First-principles data

HSE06 gives tetragonal Rb$_4$SnPb$_3$Br$_{12}$ (I4/m, tetragonal) a unit cell volume (Z = 2) of 1578 Å³.
r2SCAN predicts that black dioptase (copper metasilicate) has a volume of the unit cell (hexagonal axes, Z = 18) of 1400 Å³ and a volume per atom of 15.56 Å³.
PBE gives rhombohedral BiOF (bismuth oxyfluoride) (R$\bar{3}$m, rhombohedral) a cell volume V (hexagonal axes, Z = 12) of 592.6 Å³.
r2SCAN predicts that monoclinic CdAl$_4$As$_2$P$_2$S (Pm, monoclinic) has a conventional cell volume of 444.5 Å³ and a number of atoms in the cell of 20.